Computed values

1. film of a-Be₀.₈Ta₀.₂O₁.₃ on GaN: r2SCAN with hybrid band edges (remark: a learned potential made the glass) VBM of GaN relative to Be₀.₈Ta₀.₂O₁.₃ 1.493 eV
2. crystalline Nb3HfC4 on amorphous ZrO2 with 7 O/nm² between them: r2SCAN with HSE06 band edges (remark: a learned potential made the glass; doubtful) barrier height ΦBp 3.981 eV
3. CdW on amorphous ZrO2: r2SCAN with HSE06 band edges (remark: a learned potential made the glass; doubtful) barrier height ΦBp 3.951 eV
4. film of a-TiZnO₃ on 4H-SiC: r2SCAN with hybrid band edges (remark: a learned potential made the glass) VBM of 4H-SiC relative to TiZnO₃ 1.922 eV
5. Cu3Cd on amorphous SiO2: r2SCAN with HSE06 band edges (remark: a learned potential made the glass; doubtful) barrier height ΦBp 5.44 eV
6. crystalline NbRu gate on a-HfSiO₄, with 2 O/nm² at the interface: r2SCAN with HSE06 band edges (remark: a learned potential made the glass; doubtful) barrier height ΦBp 4.218 eV
7. MgPt on amorphous Al2O3: r2SCAN with HSE06 band edges (remark: a learned potential made the glass; doubtful) barrier height ΦBp 4.58 eV
8. RuSn gate on a-Al₂O₃: r2SCAN with HSE06 band edges (remark: a learned potential made the glass; doubtful) barrier height ΦBp 3.999 eV
9. Ti₃Fe gate on a-ZrO₂: r2SCAN with HSE06 band edges (remark: a learned potential made the glass; doubtful) barrier height ΦBp 4.182 eV
10. amorphous Hf0.7La0.3O1.59N0.18 on 4H-SiC: r2SCAN with hybrid band edges (remark: a learned potential made the glass) VBM of 4H-SiC relative to Hf₀.₇La₀.₃O₁.₅₉N₀.₁₈ 1.424 eV
11. IrPt gate on a-ZrO₂: r2SCAN with HSE06 band edges (remark: a learned potential made the glass; doubtful) barrier height ΦBp 2.867 eV
12. P2₁/m Bi₂In₄S₉ (101) with a Pnma ZrGe (001) overlayer: r2SCAN+rVV10 with HSE06 band edges (remark: this method failed a lab check: a barrier's change between two metals on one substrate) barrier height ΦBp 1.95 eV
13. Ba₃Ca gate on a-ZrO₂: r2SCAN with HSE06 band edges (remark: a learned potential made the glass; doubtful) barrier height ΦBp 4.34 eV
14. crystalline RuW gate on a-ZrO₂, with 7 O/nm² at the interface: r2SCAN with HSE06 band edges (remark: a learned potential made the glass; doubtful) barrier height ΦBp 3.117 eV
15. CoPd gate on a-SiO₂: r2SCAN with HSE06 band edges (remark: a learned potential made the glass; doubtful) barrier height ΦBp 4.61 eV
16. Sn₃Y gate on a-ZrO₂: r2SCAN with HSE06 band edges (remark: a learned potential made the glass; doubtful) barrier height ΦBp 4.151 eV